Within PBEsol, tetragonal Mg<sub>2</sub>NaPd<sub>2</sub>Rh in P4/mmm, tetragonal is found to have an enthalpy of formation of -0.35 eV per atom.
Within r²SCAN, MgCuAs in Cmmm is found to have an enthalpy of formation of -0.35 eV per atom.